Calculated properties

* CuNiH3 (Pm-3m): DFT-LDA volume of the conventional unit cell 31.12 Å³, number of formula units Z 1, volume per atom 6.225 Å³
* La4In3GaO12 (No. 2): SevenNet-l3i5 (machine-learned potential) unit cell volume (20 atoms) 279.0 Å³, volume per atom 13.95 Å³